| Compound | Space group | Theory | Result |
|---|---|---|---|
| SnSi3 | Pmn21 | PBEsol | cell volume 185.6 Å³; number of formula units Z 2 |
| Zr3Pb | P63/mmc | PET-OMAD-S (machine-learned potential) | cell volume (Z = 2) 176.8 Å³ |
| AuAlS₃ | Cc | PET-MAD-S 1.6 (machine-learned potential) | cell volume 409.1 Å³; number of formula units Z 4; volume per atom 20.45 Å³ |
| LaSc₂NS₂ | P3̄m1 | MACE-MPA-0 (machine-learned potential) | cell volume 106.0 Å³; number of atoms in the cell 6; volume per atom 17.66 Å³ |